La2Cr2O3Se2 in I4/mmm | r²SCAN | density: 6.19 g/cm³ | energy above competing phases: 57 meV/atom | cohesive energy: 5.62 eV/atom
hafnium silicide Hf2Si in I4/mcm | r²SCAN | volume: 18.5 Å³ per atom
(001)-oriented rock salt YN surface in Fm-3m, 9.7 Å thick film | RPBE | surface ionization energy: 2.96 eV
GeTe in P63mc | evGW0 from r2SCAN | least direct gap by evGW0: 2.19 eV
strontium zinc nitride Sr2ZnN2 in I4/mmm | TASK | computed band gap: 1.83 eV
BaMo2As2 in Amm2 | r2SCAN+rVV10, from the Fermi surface | mean plasma frequency: 1.40 eV
face-centered cubic Au, (110) biaxial strain, ε = -1.5% | r²SCAN | density of states within about 0.2 eV of the Fermi level: 0.270 states/eV per atom | mean Fermi velocity: 14.32 10⁵ m/s | Drude plasma energy (mean over directions): 9.144 eV | resistivity times mean free path, ρλ (mean over directions): 8.527 10⁻¹⁶ Ω m² | mean in-plane stress, positive in tension: -0.207 GPa [expt.: unstrained Au (Fm-3m): plasma energy = 9 eV]
lithium cadmium tin arsenide Li11Cd7Sn2As8 in P-4m2 | r2SCAN+rVV10 | share of sunlight that a flat surface absorbs: 65 % | plasmonic quality −ε1/ε2 at 1550 nm: 0.00 | reflectance at 1550 nm: 48 % | transmittance of daylight through a film 10 nm thick: 53 % | contrast of the reflectance between polarisations at 1550 nm: 33 points | ratio of the second-greatest to the greatest of the three principal plasma energies: 1
tetragonal SrC2 in I4/mmm | PET-MAD-S 1.6 (machine-learned potential) | energy of formation: -0.20 eV per atom [expt.: formation enthalpy = -18 kcal/mol (298 K)]
Li2VPO4F2 in Pc | a learned potential, which relaxed it where DFT didn't | volume, as a learned potential alone relaxes it: 10.33 Å³ per atom | formation energy, as a learned potential alone relaxes it: -2.824 eV per atom | energy above rivals, as a learned potential alone relaxes it: 38 meV per atom
rock salt KI, 1 GPa | PBEsol (remark: doubtful) | mean linear thermal expansion coefficient at 300 K: 29.34 10⁻⁶/K | mean Grüneisen parameter at 300 K: 1.478 [expt.: KI (Fm-3m) at ambient pressure: linear thermal expansion coefficient = 40.3 10⁻⁶/K (300 K), Grüneisen parameter = 1.55 (high-temperature harmonic limit, corrected to fixed volume, thermal expansion and bulk modulus)]
tantalum vanadium hydride TaVH3 in P4/nmm, compare: mixture | PBE | band gap in PBE: 0.00 eV
tantalum titanium molybdenum phosphide TaTiMoP3 in P3m1 | PET-OMat-S (machine-learned potential) | lowest optical phonon at the zone centre (negative if imaginary): 132.4 cm⁻¹
LiPtAl2 intermetallic in Fm-3m | PET-OMAD-S (machine-learned potential) | shear modulus (Hill average): 50.06 GPa | Young's modulus (Hill average): 132.0 GPa | elastic constant C11: 143.5 GPa | elastic constant C12: 109.7 GPa | elastic constant C44: 99.41 GPa | Poisson's ratio (Hill average): 0.318
lutetium titanium boride LuTi2B6 in P6/mmm | r²SCAN | density: 6.66 g/cm³ | energy above competing phases: 10 meV/atom | cohesive energy: 6.64 eV/atom | states at Fermi level: 0.17 per eV per atom
calcium tin sulfide CaSnS2 in I41/amd | r²SCAN | electronic permittivity: 13.18